Calculated properties

Crystal	Space group	Theory	Result
SrNi2Sn2	P4/nmm, #129	r²SCAN	energy above hull 22 meV/atom; cohesive energy 3.93 eV/atom; states at Fermi level 0.57 per eV per atom; unenhanced Sommerfeld coefficient 6.65 mJ/(mol K²); density 7.09 g/cm³; formation energy with spin-orbit coupling -0.403 eV/atom
CuHg2BSe4	I-4, #82	r²SCAN	vibrational entropy (50 K) 64.8 J/(mol K); vibrational entropy (100 K) 138.4 J/(mol K); vibrational entropy (200 K) 244.0 J/(mol K); vibrational entropy (298 K) 314.4 J/(mol K); vibrational entropy (600 K) 447.2 J/(mol K); vibrational entropy (1000 K) 548.0 J/(mol K)
BaSrMg2Si2	P4mm	r²SCAN	energy above hull 9 meV/atom; cohesive energy 3.23 eV/atom; states at Fermi level 0.06 per eV per atom; unenhanced Sommerfeld coefficient 0.84 mJ/(mol K²); density 3.35 g/cm³
Y2NiSb2	P63/mmc, #194	r²SCAN	energy above hull 60 meV/atom; cohesive energy 4.69 eV/atom; states at Fermi level 0.20 per eV per atom; unenhanced Sommerfeld coefficient 2.35 mJ/(mol K²); density 6.52 g/cm³; formation energy with spin-orbit coupling -1.093 eV/atom
V5Ge3	P63/mcm	PBEsol+DMFT	electronic heat capacity coefficient γ 28.936 mJ/(mol K²)
HfZr2MoN4	P-6m2, #187	PBEsol+DMFT	electronic heat capacity coefficient γ 9.840 mJ/(mol K²)
ScZrP2	R-3m, #166	r²SCAN	energy above hull 7 meV/atom; cohesive energy 5.75 eV/atom; states at Fermi level 0.38 per eV per atom; unenhanced Sommerfeld coefficient 3.64 mJ/(mol K²); density 4.43 g/cm³
HfRu4Zn2Ge	P4/mmm, #123	PBEsol+DMFT	electronic heat capacity coefficient γ 22.936 mJ/(mol K²)